Computed values

We ran DFT-r2SCAN on scheelite-type BiNaO8W2 in I-4 and found that its m*_DOS (electrons) is 4.9 m_0, its effective density of states in the conduction band at 300 K is 2.7e+20 per cm³, its energy offset of the second conduction band from the first is 0.74 eV, its hole effective mass m_p* is 1.8 m_0, its effective hole mass for density of states calculations is 3.8 m_0 and its effective valence band density of states (300 K) is 1.8e+20 per cm³.

When BaAcF5 in C2/c is calculated with DFT-r2SCAN, the m*_DOS (electrons) is 0.56 m_0, the effective density of states in the conduction band at 300 K is 1.1e+19 per cm³, the energy offset of the second conduction band from the first is 0.78 eV, the hole effective mass m_p* is 3.1 m_0, the effective hole mass for density of states calculations is 4.0 m_0 and the effective valence band density of states (300 K) is 2e+20 per cm³.